Computed values

crystal, symmetry, theory, electron affinity of the monolayer [eV], monolayer thickness excluding van der Waals radii [Å], interlayer spacing in the crystal [Å], minimum interlayer atom–atom distance [Å]
LaSbS₂Br₂, P2₁/c, r²SCAN+rVV10, 3.33, 7.13, 8.35, 3.18